First-principles data

HSE06 + spin-orbit coupling gives the Zn0.5Cd0.5Se0.125Te0.875/InAs0.75P0.1875Sb0.0625 heterojunction on a (110) InP0.5625Sb0.4375 substrate a valence band offset ΔE_v (positive if lower in InAs0.75P0.1875Sb0.0625) of -0.160 eV, a calculated E_g(Zn0.5Cd0.5Se0.125Te0.875) of 1.469 eV and a calculated E_g(InAs0.75P0.1875Sb0.0625) of 0.195 eV.

HSE06 + spin-orbit coupling predicts that the AlAs/AlSb0.25P0.75 heterojunction on a (001) GaAs substrate has a valence band offset ΔE_v (positive if lower in AlSb0.25P0.75) of -0.224 eV, a calculated E_g(AlAs) of 1.971 eV and a calculated E_g(AlSb0.25P0.75) of 1.504 eV.

a dielectric-dependent hybrid + spin-orbit coupling gives the Ba0.5Pb0.5Hf0.75Sn0.25O3/Ca0.5Sr0.5ZrO3 heterojunction on a (001) Ba0.5Pb0.5Hf0.75Sn0.25O3 substrate a valence band offset ΔE_v (positive if lower in Ca0.5Sr0.5ZrO3) of 0.646 eV, a calculated E_g(Ba0.5Pb0.5Hf0.75Sn0.25O3) of 4.521 eV and a calculated E_g(Ca0.5Sr0.5ZrO3) of 5.932 eV.

a dielectric-dependent hybrid + spin-orbit coupling predicts that the BaTiO3/KNbO3 heterojunction on a (001) KNb0.5Sb0.5O3 substrate has a valence band offset ΔE_v (positive if lower in KNbO3) of 0.0680 eV, a calculated E_g(BaTiO3) of 3.20 eV and a calculated E_g(KNbO3) of 2.91 eV.

a dielectric-dependent hybrid + spin-orbit coupling predicts that KTa0.75Nb0.25O3/PbTiO3 on SrTiO3(001) has a valence band offset ΔE_v (positive if lower in PbTiO3) of -1.257 eV, a calculated E_g(KTa0.75Nb0.25O3) of 3.551 eV and a calculated E_g(PbTiO3) of 2.410 eV.

HSE06 + spin-orbit coupling gives the AlP0.1875As0.8125/Ge heterojunction on a (110) Ge substrate a valence band offset ΔE_v (positive if lower in Ge) of -1.339 eV, a calculated E_g(AlP0.1875As0.8125) of 1.987 eV and a calculated E_g(Ge) of 0.716 eV.

HSE06 + spin-orbit coupling predicts that the AlN/Ga0.125Al0.875N heterojunction on a (0001) AlN substrate (remark: this method failed a lab check: barrier for holes) has a valence band offset ΔE_v (positive if lower in Ga0.125Al0.875N) of -0.0518 eV.

HSE06 + spin-orbit coupling predicts that the Ga0.375Al0.625N/Al0.9375In0.0625N heterojunction on a (0001) Ga0.375Al0.625N substrate (remark: this method failed a lab check: barrier for holes) has a valence band offset ΔE_v (positive if lower in Al0.9375In0.0625N) of 0.136 eV.

HSE06 + spin-orbit coupling predicts that the GaSb/Cd0.25Zn0.75Te heterojunction on a (110) GaSb substrate has a valence band offset ΔE_v (positive if lower in Cd0.25Zn0.75Te) of 0.695 eV, a calculated E_g(GaSb) of 0.593 eV and a calculated E_g(Cd0.25Zn0.75Te) of 1.73 eV.

HSE06 + spin-orbit coupling predicts that the AlAs0.5P0.3125Sb0.1875/Al0.5625In0.4375P heterojunction on a (001) GaAs substrate has a valence band offset ΔE_v (positive if lower in Al0.5625In0.4375P) of 0.537 eV, a calculated E_g(AlAs0.5P0.3125Sb0.1875) of 1.597 eV and a calculated E_g(Al0.5625In0.4375P) of 2.177 eV.

a dielectric-dependent hybrid + spin-orbit coupling predicts that the YGaO3/KSb0.5Ta0.5O3 heterojunction on a (001) SrTiO3 substrate has a valence band offset ΔE_v (positive if lower in KSb0.5Ta0.5O3) of 0.293 eV, a calculated E_g(YGaO3) of 5.972 eV and a calculated E_g(KSb0.5Ta0.5O3) of 5.484 eV.

a dielectric-dependent hybrid + spin-orbit coupling predicts that Sr0.5Pb0.5TiO3/KNb0.75Sb0.25O3 on SrTiO3(001) has a valence band offset ΔE_v (positive if lower in KNb0.75Sb0.25O3) of 1.431 eV, a calculated E_g(Sr0.5Pb0.5TiO3) of 2.535 eV and a calculated E_g(KNb0.75Sb0.25O3) of 3.339 eV.